Cl5KPu (space group C2/c) | r²SCAN+U | net moment 0.57 μB/atom
MoNPSe3 (space group P-1) | r²SCAN+rVV10 | net moment 0.00 μB/atom
BaGeS3 (space group P2_1/c) | r2SCAN | net moment 0.00 μB/atom
CrCuO2 (space group P6_3/mmc) | r²SCAN+U | net moment 0.00 μB/atom
CrFeLaMnN4 (space group P1) | r2SCAN | net moment 0.04 μB/atom
La2NiO6Zr (space group R-3) | r2SCAN (remark: not the ground state) | net moment 0.20 μB/atom
Hf2FeCo (space group Fm-3m) | r2SCAN | net moment 0.29 μB/atom
CsDyCdSe3 (space group Cmcm) | r²SCAN+rVV10 (remark: 4f moments left out) | net moment 0.00 μB/atom
F6InMnSc (space group P312) | r²SCAN+U | net moment 0.56 μB/atom
AcBrFeO6 (space group P312) | rSCAN | net moment 0.22 μB/atom
HgIn2Te4 (space group R3) | r²SCAN+rVV10 | net moment 0.00 μB/atom
As3ScW (space group Cmc2_1) | r²SCAN+rVV10 | net moment 0.00 μB/atom
Ge4Mn3MoSm2 (space group P-4m2) | r2SCAN (remark: 4f moments left out) | net moment 0.20 μB/atom
Hf2Mn3Nb (space group P2_1/m) | r2SCAN | net moment 0.00 μB/atom
Li2AgPS4 (space group Pmn21) | r2SCAN | net moment 0.00 μB/atom
Ca2Ag5Bi5Ge5(OH)Se16F (space group P21/m) | r²SCAN+rVV10 | net moment 0.00 μB/atom
MnSnSe4 (space group P2/m), sheet, 1 layer | LDA | net moment 0.48 μB/atom
TlFeBr2F (space group P4/mmm) | r²SCAN+U | net moment 0.00 μB/atom
As5La4Mn2 (space group P-3m1) | r²SCAN+rVV10 | net moment 0.00 μB/atom
rock-salt PbPo | HSE06+D3 | net moment 0.00 μB/atom
F6SrVZn (space group P312) | PBEsol | net moment 0.33 μB/atom
MgBe6C2N2 (space group I4/mmm) | r2SCAN | net moment 0.00 μB/atom
Fe2V3W (space group P4/mmm) | r2SCAN | net moment 0.26 μB/atom
ordered InSb0.25As0.75 (space group P-43m) | r²SCAN+rVV10 | net moment 0.00 μB/atom
TiW6Re3 (space group R-3m) | r2SCAN | net moment 0.00 μB/atom
Nb2O14Ti3W (space group C2/m) | r²SCAN+rVV10 | net moment 0.00 μB/atom
O32RuSc8V7 (space group C2) | r2SCAN | net moment 0.00 μB/atom
BrCrCu6O8 (space group Fm-3m) | r²SCAN+U (remark: the magnetic order is undecided) | net moment 0.19 μB/atom
CrNa3Pu3S8 (space group R-3m) | r2SCAN | net moment 1.13 μB/atom
Ce2CoS5Zr (space group Cmc2_1) | r2SCAN | net moment 0.01 μB/atom
Sn3Ti12Zn (space group Pmmm) | r2SCAN | net moment 0.13 μB/atom
AuPd2Pt (space group R-3m) | r2SCAN | net moment 0.24 μB/atom